DFT results

[r2SCAN, harmonic] Li2ZnO2 (space group P-3m1): lowest zone-center optical phonon frequency from r2SCAN (imaginary modes shown as negative) = 174 cm⁻¹, r2SCAN maximum zone-center phonon frequency without the nonanalytic correction = 587 cm⁻¹, min. cell-doubling phonon freq. (r2SCAN, imaginary as negative) = 93 cm⁻¹, r2SCAN imaginary soft-mode frequency (most negative value, 0 if none) = 0 cm⁻¹, max. phonon freq. (r2SCAN) = 716 cm⁻¹, average phonon frequency ⟨ω⟩ calculated with r2SCAN = 383 cm⁻¹